According to r²SCAN, KInH3 (Pm-3m) has a conventional cell volume of 75.05 Å³ and a number of formula units Z of 1.
At the PET-OMat-S+D3(BJ) (machine-learned potential) level, CsAlSi (P63/mmc) shows a conventional cell volume of 191.1 Å³ and a number of atoms in the cell of 6.
At the r²SCAN level, NiBeSi (Pnma) shows a conventional cell volume (Z = 4) of 121.4 Å³.
According to GGA-PBEsol, LaSn₂ (Cmmm) has a conventional cell volume (12 atoms) of 333.3 Å³ and a volume per atom of 27.77 Å³.
According to MACE-MPA-0+D3(BJ) (machine-learned potential), GaAlB₂Sb₄ (Amm2) has a conventional cell volume of 366.0 Å³ and a number of formula units Z of 2.
At the LDA level, TaGe (I4₁md) shows a conventional cell volume (Z = 4) of 137.1 Å³.
According to HSE, SrRhGe₃ (I4mm) has a conventional cell volume of 200.1 Å³, a number of atoms in the cell of 10 and a volume per atom of 20.01 Å³.
According to MS2, CaAl₂O₄ (P6₃22) has a conventional cell volume (14 atoms) of 186.4 Å³ and a volume per atom of 13.32 Å³.
According to SevenNet-l3i5 (machine-learned potential), Sr2ZrSnO6 (I4/m) has a conventional cell volume of 281.8 Å³ and a number of formula units Z of 2.
At the GGA-PBEsol level, Y₃FeIn (Pm3̄m) shows a conventional cell volume of 129.4 Å³ and a number of atoms in the cell of 5.
At the TM level, Ti₄Ir (I4/m) shows a conventional cell volume of 158.5 Å³ and a number of atoms in the cell of 10.
According to HSE, Ga₂GeO₅ (Cmcm) has a conventional cell volume of 341.5 Å³, a number of formula units Z of 4 and a volume per atom of 10.67 Å³.
According to r²SCAN, ilmenite-type CdSnO₃ has a conventional cell volume (hexagonal axes) of 390.1 Å³ and a number of formula units Z of 6.
According to r²SCAN, CaGd₂S₂F₄ (I4/mmm) has a conventional cell volume (18 atoms) of 282.1 Å³.
At the GGA-PBE level, NbW₂CrP₂ (P4mm) shows a conventional cell volume of 87.69 Å³ and a number of formula units Z of 1.
At the GGA-PBEsol level, Co2PtNi2Al5 (P4/mmm) shows a conventional cell volume (10 atoms) of 120.5 Å³ and a volume per atom of 12.05 Å³.
At the PET-OMat-S (machine-learned potential) level, PbZn₃Se₂Te₂ (Cm) shows a conventional cell volume of 415.0 Å³ and a number of formula units Z of 2.
At the GGA-PBEsol level, In₂Al₃GaAs₄P₂ (Cm) shows a conventional cell volume (24 atoms) of 567.1 Å³ and a volume per atom of 23.63 Å³.
At the PET-OMat-S (machine-learned potential) level, Pb₂HgS₂Te (I4̄m2) shows a conventional cell volume (12 atoms) of 437.1 Å³ and a volume per atom of 36.43 Å³.
According to GFN1-xTB (tight binding), β-Ti has a conventional cell volume (2 atoms) of 35.49 Å³ and a volume per atom of 17.75 Å³.
According to r2SCAN+rVV10, Li₇MgBi (P3m1) has a conventional cell volume of 174.2 Å³ and a number of atoms in the cell of 9.
At the GGA-PBEsol level, ordered Hg₀.₅Zn₀.₅S₀.₅Se₀.₅ (P3m1) shows a conventional cell volume (8 atoms) of 191.0 Å³.
At the r²SCAN level, MnCoAs (P6₃/mmc) shows a conventional cell volume (Z = 2) of 80.04 Å³.
At the BEEF-vdW level, ordered LiMg₀.₅Zn₀.₅Bi (P4̄m2) shows a conventional cell volume (6 atoms) of 155.6 Å³.
According to r²SCAN, SnGeP₂ (I4̄2d) has a conventional cell volume of 364.1 Å³ and a number of formula units Z of 4.
According to r²SCAN, SrCa₂PN (Cc) has a conventional cell volume (Z = 4) of 450.2 Å³ and a volume per atom of 22.51 Å³.
At the GGA-PBEsol level, SrNiPdSi (R3m) shows a conventional cell volume (hexagonal axes, Z = 3) of 233.5 Å³.
According to GGA-PBEsol, FeTi2S4 (F-43m) has a conventional cell volume of 962.1 Å³ and a number of atoms in the cell of 56.
According to HSE, Al₄ZrSiO₁₀ (Amm2) has a conventional cell volume (32 atoms) of 324.0 Å³.
At the GGA-PBE level, BaSnTeO₆ (P312) shows a conventional cell volume of 147.8 Å³ and a number of atoms in the cell of 9.
According to PET-MAD-S 1.6 (machine-learned potential), Cs2HfCl4Br2 (C2/m) has a conventional cell volume (Z = 2) of 587.4 Å³.
At the HSE level, GeS2 (P21) shows a conventional cell volume of 309.2 Å³ and a number of formula units Z of 4.